First-principles data

At the PET-OMat-S (machine-learned potential) level, FeCoPtPd (Pmmm) shows a unit-cell volume of 54.45 Å³ and a number of formula units Z of 1. According to LDA, Ca2BiTaO6 (I4/m) has a unit-cell volume (20 atoms) of 272.2 Å³ and a volume per atom of 13.61 Å³. According to PBEsol, BaPbBi2 (Cmcm) has a unit-cell volume (16 atoms) of 559.2 Å³. According to PBE, MnSe (R-3m) has a unit-cell volume (hexagonal axes) of 117.6 Å³ and a number of atoms in the cell of 6.